crystal	symmetry	theory	dip position in the reflection spectrum [nm]	reflectance at the dip minimum [%]
SnPtCa$_{2}$	P2$_{1}$/m	r2SCAN	460	31
Sc$_{5}$PTe$_{4}$	R$\bar{3}$m	r2SCAN	670	18
Sr$_{2}$Ba	R$\bar{3}$m	r2SCAN	570	51
IrRhTi$_{6}$	Cmmm	r2SCAN	400	47